First-principles data

| Formula | Symmetry | System | Theory | Result |
|---|---|---|---|---|
| X2-Sc2SiO5 | C2/c | compare: mixture | RPBE | GGA-RPBE atomic volume 12.39 Å^3/atom; energy of formation E_f at the RPBE level -3.092 eV/atom |
| Np₂Sb | P6₃/mmc, no. 194 | - | r2SCAN | average Bader volume of Np 19.6 Å3; average Bader volume of Sb 26.8 Å3 |
| Tl2PbS2 | R-3m | temperature: 300 | Boltzmann equation in PET-MAD, on a structure that the potential relaxed and DFT didn't | phonon ⟨Γ/ω⟩ at room temperature (MLIP, BTE) 9.10 % |
| LiSc₃I₈ | R3̄m, no. 166 | - | r²SCAN+rVV10 | average Bader volume of Li 4.0 Å3; average Bader volume of Sc 12.5 Å3; average Bader volume of I 45.8 Å3 |
| La₈NiAu₂ | C2/m, no. 12 | - | r2SCAN | calculated band-gap energy (incl. SOC) 0.00 eV |
| YCoH4 | Cmcm | - | r2SCAN | main component Vzz of the EFG tensor at Y 4.42 ×10²¹ V/m²; asymmetry parameter η of the Y EFG tensor 0.01; main component Vzz of the EFG tensor at Co 5.34 ×10²¹ V/m²; asymmetry parameter η of the Co EFG tensor 0.01; magnitude of CQ(Co) 54.3 MHz; highest Co NQR frequency 11.6 MHz |
| Y₃Ag₄Si₄ | Immm, no. 71 | - | r2SCAN | plasma frequency 3.37 eV; root-mean-square Fermi velocity 4.73 ×10⁵ m/s; ρλ 22.4 ×10⁻¹⁶ Ω m²; minimum unscreened plasma frequency 2.32 eV; maximum plasma frequency 3.91 eV; ρλ along the most favorable axis 16.5 ×10⁻¹⁶ Ω m² |
| ordered W₀.₅Mo₀.₅F₃ | R3̄, no. 148 | - | r²SCAN+U | bulk modulus K 26 GPa |
| Y₂Zn₂Si₃ | Cmcm, no. 63 | - | r2SCAN | unscreened Drude plasma energy 2.26 eV; lowest bare plasma energy over all polarisations 1.99 eV; lowest plasmon excitation energy 15.43 eV; solar absorptivity of the opaque material 40 %; visible light transmission (VLT) through a 10 nm film 22 %; width of the energy range where the principal components of Re ε differ in sign 0.00 eV |
| Ga2S3 | Imm2 | - | r2SCAN | largest linear electro-optic coefficient 4.03 pm/V; largest product of the cubed refractive index and the Pockels coefficient 50.9 pm/V; maximum n³r/ε with ε along the applied field 5.47 pm/V |
| PbSnSSe | R3m, no. 160 | external pressure of 1.5 GPa | r2SCAN | length of lattice vector a 4.203 Å; lattice parameter c 20.60 Å; density 6.906 g/cm³; average distance from each atom to its closest neighbor 2.937 Å; d_min(Pb–first shell) 2.986 Å; longest center-to-vertex distance in the Pb coordination polyhedron 3.030 Å |
| Zr₇N₆H₂ | R3̄m, no. 166 | - | r2SCAN | volume per atom 11 Å^3/atom |